When Na2MgZrSe4 (space group P2/m) is calculated with MACE-MPA-0 (machine-learned potential), the bulk modulus B is 41 GPa.

We ran r²SCAN on Tl2ReO6 (space group P42/mnm) and found that its bulk modulus B is 137 GPa.

We ran r²SCAN on Sc2CrFeSi2C (space group Cm) and found that its bulk modulus B is 139 GPa.

We ran r²SCAN on Ca2Ir2ZnAl3 (space group Cm) and found that its bulk modulus B is 59 GPa.